C1b MnAuSb by r²SCAN → formation energy -0.2 eV per atom